First-principles data

rhombohedral AuCoGe2 (No. 166) by r²SCAN → Co spin moment magnitude (with SOC) 1.02 μ_B